r2SCAN gives the lithium manganese tin selenide Li2MnSnSe4 (space group I-4) a conventional cell volume (Z = 2) of 408.2 Å³ and a volume per atom of 25.51 Å³. PBE predicts that F2NP (space group Cmc21) has a unit cell volume of 293.0 Å³, a number of atoms in the cell of 16 and a volume per atom of 18.31 Å³. rev-vdW-DF2 predicts that ordered Mg0.5Zn1.5Cu (space group P6/mmm) has a unit cell volume (6 atoms) of 90.46 Å³. HSE06 predicts that V2WMn2 intermetallic (space group R-3m) (remark: doubtful: a missing or small moment may come from starting with too little spin, or none) has a volume of the unit cell (hexagonal axes) of 186.8 Å³, a number of atoms in the cell of 15 and a volume per atom of 12.45 Å³. optB88-vdW gives the lead cadmium telluride Pb4CdTe5 (space group I4/mmm) a unit cell volume (20 atoms) of 704.9 Å³. r2SCAN+rVV10 predicts that the molybdenum vanadium platinum sulfide MoVPt2S8 (space group P2) has a cell volume of 225.2 Å³, a number of formula units Z of 1 and a volume per atom of 18.76 Å³. r2SCAN predicts that TaW4Mo intermetallic (space group P-3m1) has a unit cell volume of 96.82 Å³ and a number of atoms in the cell of 6. r2SCAN+D4 gives ordered In0.5Ga0.25Al0.25P (space group I-4) a volume of the conventional unit cell (16 atoms) of 362.4 Å³.